First-principles data

formula  theory  remark  result
CaF2(110)/La(001) interface  r²SCAN+rVV10  this method failed a lab check: a work of adhesion's change between two substrates  work of separation 0.710 J/m²; work of adhesion (at most twice the metal's surface energy) 0.713 J/m²; contact angle 98.7 degrees
rhombohedral Ga2O3(0001) deposited on β-TeO3(0001)  r²SCAN+rVV10  -  work of separation 2.95 J/m²; shortest distance across 1.83 Å; interface dipole -0.107 eV
P63mc MoN(10-10) on P-6m2 WC(10-10)  r²SCAN+rVV10  -  work of separation 4.13 J/m²; shortest distance across 2.03 Å
cubic TiN(100) deposited on cubic OsSi(100)  r²SCAN+rVV10  this method failed a lab check: work of separation  work of separation 2.40 J/m²
hexagonal Zr(0001) deposited on tetragonal Si3Ge(110) [diamond structure (100)]  r²SCAN+rVV10  this method failed a lab check: work of separation  work of separation 3.42 J/m²
rock-salt PaN(111) deposited on InSe(0001) (P-6m2)  r²SCAN+rVV10  this method failed a lab check: work of separation  work of separation 2.05 J/m²
tetragonal Ti5Si4(100) deposited on tetragonal Sn(101)  r²SCAN+rVV10  -  work of separation 2.36 J/m²; shortest distance across 2.76 Å; contact potential -0.22 eV
fcc Au(100) deposited on trirutile MgSb2O6(100)  r²SCAN+rVV10  this method failed a lab check: work of separation  work of separation 0.830 J/m²
hexagonal C(0001) deposited on cubic CdSe(110)  r²SCAN+rVV10  this method failed a lab check: work of separation  work of separation 0.22 J/m²
monoclinic LaNbO4(110) deposited on tetragonal Ba2OTe(001)  r²SCAN+rVV10  -  work of separation 0.744 J/m²; shortest distance across 2.64 Å; interface dipole -0.460 eV
rutile RuO2(110) deposited on tetragonal YPO4(110)  r²SCAN+rVV10  this method failed a lab check: work of separation  work of separation 0.94 J/m²
W-ended WC(0001)/Sb(0001) interface  r²SCAN+rVV10  -  work of separation 1.70 J/m²; work of adhesion (at most twice the metal's surface energy) 0.60 J/m²; contact angle 0 degrees; spacing 2.42 Å
tetragonal SnO2(100) deposited on tetragonal K2PtCl4(111)  r²SCAN+rVV10  -  work of separation 0.39 J/m²; shortest distance across 2.69 Å; interface dipole 0.88 eV
fcc Au(100) deposited on rhombohedral ScAlCO(10-11)  r²SCAN+rVV10  this method failed a lab check: work of separation  work of separation 2.09 J/m²
trigonal Te(10-10) deposited on CdSb-type ZnAs(001)  r²SCAN+rVV10  -  work of separation 0.497 J/m²; shortest distance across 2.74 Å; interface dipole -0.362 eV
tetragonal TiAl(001) deposited on hexagonal InN(10-10)  r²SCAN+rVV10  this method failed a lab check: work of separation  work of separation 5.36 J/m²
I4/mmm Ba3In2O6(001) on P42/nmc ZrO2(001)  r²SCAN+rVV10  -  work of separation 1.19 J/m²; shortest distance across 1.89 Å; interface dipole -2.61 eV
fcc Ag(111) deposited on orthorhombic RbO(011)  r²SCAN+rVV10  this method failed a lab check: work of separation  work of separation 0.450 J/m²
fcc Al(110) deposited on tetragonal InGaP2(112) [zincblende (110)]  r²SCAN+rVV10  this method failed a lab check: work of separation  work of separation 1.22 J/m²
P-4m2 AlInP2(112) [zincblende (110)] on I-42d CuBSe2(101)  r²SCAN+rVV10  -  work of separation 1.11 J/m²; shortest distance across 2.15 Å; interface dipole 0.03 eV
PtSi(111)/Mo(110) interface  r²SCAN+rVV10  this method failed its lab check  work of separation 4.05 J/m²; work of adhesion (at most twice the metal's surface energy) 4.05 J/m²; contact angle 78 degrees